Calculated properties

- cubic Ag2 Cu1 Mg1 in Fm-3m: r2SCAN meta-GGA mean Bader basin volume (Mg) 5.7 Å³, mean Bader basin volume (Cu) 14.7 Å³, mean Bader basin volume (Ag) 21.6 Å³
- hexagonal C2 S1 Sb1 Zr4 in P-6m2: SevenNet-l3i5 (machine-learned potential) (remark: without LO-TO splitting) top optical phonon 539 cm⁻¹
- trigonal Ba1 Ge4 O9 in P321, 300 K: r2SCAN meta-GGA lattice thermal conductivity (a) 2.0 W/(m K), lattice thermal conductivity (b) 2.0 W/(m K), lattice thermal conductivity (c) 6.1 W/(m K)
- rhombohedral O12 S3 Zn1 Zr1 in R3c: r2SCAN meta-GGA nearest neighbours (S–O) 1.44 Å, nearest neighbours (Zn–O) 2.05 Å, nearest neighbours (Zr–O) 2.06 Å
- monoclinic Al1 Fe1 O3 in C2/m: r2SCAN+U, with faces that a learned potential relaxed and DFT didn't formation energy of a 5 nm particle, from slabs that a learned potential relaxed and DFT didn't -2.397 eV per atom
- Ti5Mn4Ag in P4/mmm: r2SCAN meta-GGA states at the Fermi level per eV per atom of its element (Ti 3d) 0.60, states at the Fermi level per eV per atom of its element (Mn 3d) 0.74, states at the Fermi level per eV per atom of its element (Ag 4d) 0.082
- monoclinic In1 Pt6 Rh1 in C2/m: r2SCAN meta-GGA states at the Fermi level per eV per atom of its element (Rh 4d) 1.53, states at the Fermi level per eV per atom of its element (Pt 5d) 1.05, states at the Fermi level per eV per atom of its element (In 5s) 0.035, states at the Fermi level per eV per atom of its element (In 5p) 0.16
- CsK(OH)I in P21/m: r2SCAN+rVV10 energy above hull 40 meV/atom, cohesive energy 3.24 eV/atom, density 3.60 g/cm³, formation energy with spin-orbit coupling -1.564 eV/atom
- La2Si2O7(001) covered by Ag(111): r2SCAN+rVV10 shortest distance across 2.32 Å, interface dipole 0.354 eV
- monoclinic Ag2 Cd1 S1 Sn1 Te3 in Cm, (11-1) slab, terminated by Te over Sn, from the bulk band edges: r2SCAN+rVV10 surface electron affinity 4.85 eV
- monoclinic C5H5Br3GaN in P21/c: r2SCAN+rVV10 electrons per atom (filled shells, N 2p) 3.5, band centre from the valence band top (filled shells, N 2p) -4.84 eV, electrons per atom (filled shells, H 1s) 0.7, band centre from the valence band top (filled shells, H 1s) -5.36 eV, electrons per atom (filled shells, Ga 4s) 0.9, band centre from the valence band top (filled shells, Ga 4s) -6.85 eV
- 4H-SiC in P63mc, vacancy on the C sublattice complexed with a vacancy on the C sublattice: HSE06 hybrid DFT binding energy (positive if they attract) (Fermi level at the valence band's top) -1.39 eV, binding energy (positive if they attract) (Fermi level at mid-gap) 1.22 eV, binding energy (positive if they attract) (Fermi level at the conduction band's bottom) 1.12 eV, binding energy (positive if they attract) (between neutral defects) 1.66 eV
- hexagonal Ge6 Hf1 Ni6 in P6/mmm, (0001) plane strained biaxially by +1.5%, remaining dimensions unchanged: PBEsol+SOC density of states within about 0.4 eV of the Fermi level 0.595 states/eV per atom
- TaNb2 in Cmmm: r2SCAN meta-GGA wavelength (dip in reflectance) 580 nm, reflectance (dip in reflectance) 47 %
- Na3Li(NO3)4 in R32: r2SCAN meta-GGA electron mass (in the ab plane) 1.5 m_e, electron mass (along c) 4.7 m_e
- BaSe3 in C2/m: r2SCAN+rVV10 energy of formation -1.19 eV per atom
- orthorhombic Ni1 Ta1 Te2 in Pmna: r2SCAN+rVV10 exfoliation energy 24.4 meV/Å², exfoliation energy 75 meV/atom, layer states at Fermi level 0.57 per eV per atom, layer work function 4.41 eV, layer thickness between outermost nuclei 4.65 Å
- tetragonal Al1 Y8 in I4/mmm: r2SCAN meta-GGA elastic constant (C11) 73.5 GPa, elastic constant (C12) 13.4 GPa, elastic constant (C13) 33.4 GPa, elastic constant (C33) 55.9 GPa, elastic constant (C44) 33.1 GPa, elastic constant (C66) 15.3 GPa
- rhombohedral Cu1 Ga1 O6 Sn2 in R3: r2SCAN meta-GGA lowest optical phonon at the zone centre (negative if imaginary) 90.53 cm⁻¹
- ZrNF in P21/c, at 300 K: r2SCAN meta-GGA cubic forces at classical thermal displacements percent of harmonic 12, four phonon percent of heat carrying phonons scattering 7, tunnelling percent of conductivity 7
- orthorhombic Ba1 Ga2 Pt5 in Immm: r2SCAN meta-GGA electrons per atom (filled shells, Ba 5p) 5.9, band centre from the Fermi level (filled shells, Ba 5p) -13.15 eV, electrons per atom (filled shells, Pt 5d) 9.1, band centre from the Fermi level (filled shells, Pt 5d) -3.17 eV, electrons per atom (filled shells, Ga 4s) 1.3, band centre from the Fermi level (filled shells, Ga 4s) -7.16 eV
- monoclinic Ac5 Mo2 O12 in C2/m: r2SCAN+U electrons per atom (filled shells, O 2p) 4.7, band centre from the Fermi level (filled shells, O 2p) -3.68 eV
- monoclinic Ag4 In1 Mg1 in C2/m: r2SCAN meta-GGA electrons per atom (filled shells, Ag 4d) 9.8, band centre from the Fermi level (filled shells, Ag 4d) -5.17 eV, electrons per atom (filled shells, In 5s) 1.4, band centre from the Fermi level (filled shells, In 5s) -6.10 eV, electrons per atom (filled shells, In 5p) 3.0, band centre from the Fermi level (filled shells, In 5p) -3.16 eV
- triclinic Ag15 In1 S16 Se8 Sn7 Tc1 in P1: r2SCAN meta-GGA volume 25.6 Å³ per atom
- Cr2O3 in R-3: r2SCAN+U energy above hull 71 meV/atom, density 4.91 g/cm³ [experiment: Cr2O3 (R-3c): density = 5.21 g/cm³ (specific gravity)]
- tetragonal Au1 La1 Sb2 in I4/mmm: r2SCAN+rVV10 interband ε2 (0.5 eV) 23, interband ε2 (0.75 eV) 17, interband ε2 (1 eV) 13, interband ε2 (1.25 eV) 13, interband ε2 (1.5 eV) 16, interband ε2 (2 eV) 25
- monoclinic Ag1 Ba2 Cd2 Cu1 S5 in Cm, ε_biax = +2.25% in the (001) plane: r2SCAN meta-GGA volume 24.3 Å³ per atom
- Cu2ZnSiS4(010) covered by Fe(110): r2SCAN+rVV10 (remark: this method failed a lab check: work of separation) work of separation 1.58 J/m²
- tetragonal Au2 Ga2 La1 in I4/mmm: r2SCAN meta-GGA shear modulus 29.0 GPa, Young's modulus 79.4 GPa, Poisson ratio 0.37, density 10.6 g/cm³, hydrostatic bulk modulus 100 GPa, universal anisotropy index 1.4
- β-BeO: DFT (PBEsol) lowest optical phonon at the zone centre (negative if imaginary) 180.9 cm⁻¹, mean lattice thermal conductivity at 300 K 214.2 W/(m K), lattice thermal conductivity across the c axis at 300 K 167.0 W/(m K), lattice thermal conductivity along the c axis at 300 K 308.5 W/(m K), mean lattice thermal conductivity at 300 K with a single isotope of each element 216.3 W/(m K) [experiment: BeO (P63mc): thermal conductivity = 272 W/(m K) (ceramic, 300 K, 2% porosity); BeO (beryllia, P63mc): thermal conductivity = 260 W/(m K) (298 K); BeO (bromellite, P63mc): thermal conductivity = 370 W/(m K) (in the basal plane)]
- triclinic Bi4 Nb2 O11 in P-1, (001) slab, terminated by a half-occupied layer of O over O, from the bulk band edges: HSE06 hybrid DFT surface ionization energy 7.23 eV
- orthorhombic Li1 Nd1 O6 Ti2 in Pmc21: r2SCAN meta-GGA highest phonon frequency 874 cm-1, highest longitudinal phonon frequency at gamma 872 cm-1, mean phonon frequency 365 cm-1, Debye temperature of the mean phonon frequency 699 K, widest phonon gap 0 cm-1, zero point energy 67.8 meV/atom